Simulation summary

[r2SCAN meta-GGA] Ca2 Pt4 Sb3 Sn1 (P-4m2, No. 115): resistivity–mean free path product along the worst axis = 18.8 ×10⁻¹⁶ Ω m²